When CuNi2Ti3(PO4)6 in P1 is calculated with r2SCAN+U, the shear modulus is 52.0 GPa, the Young's modulus is 139 GPa, the Poisson ratio is 0.33, the density is 3.46 g/cm³, the hydrostatic bulk modulus is 138 GPa and the universal anisotropy index is 0.82.

We ran HSE06 with spin–orbit coupling on holes in PtSnS in Pca21 and found that its Seebeck coefficient at 300 K (doping 1e+18 per cm³) is 537 μV/K, its Seebeck coefficient at 300 K (doping 1e+19 per cm³) is 345 μV/K, its Seebeck coefficient at 300 K (doping 1e+20 per cm³) is 181 μV/K and its Seebeck coefficient at 300 K (doping 1e+21 per cm³) is 59 μV/K.

We ran r2SCAN on the 193Ir Mössbauer spectrum of Ti3NiIr2Zn2Al in Amm2 and found that its isomer shift against Ir metal (Ir) is 1.59 mm/s.

When Ca(ClO4)2·4H2O in P-1 is calculated with r2SCAN+rVV10, the mean electron effective mass is 0.59 electron masses.

We ran r2SCAN+rVV10 on Na2Ga2Te3S in C2 and found that its energy above hull is 22 meV/atom, its cohesive energy is 3.15 eV/atom, its density is 4.18 g/cm³ and its formation energy with spin-orbit coupling is -0.784 eV/atom.

We ran r2SCAN+U on Mn7F18 in P-1 and found that its volume is 15.1 Å³ per atom.

We ran r2SCAN with spin–orbit coupling on Rb2WO2F4 in C2/m and found that its valence spin splitting is 0.00 meV, its valence spin splitting coefficient α is 0.00 eV Å, its conduction spin splitting is 0.00 meV and its conduction spin splitting coefficient α is 0.00 eV Å.

When Sc3TaFe8 in P3m1 is calculated with r2SCAN, the magnetisation is 0.97 T and the spin polarisation at Fermi level is 23 %.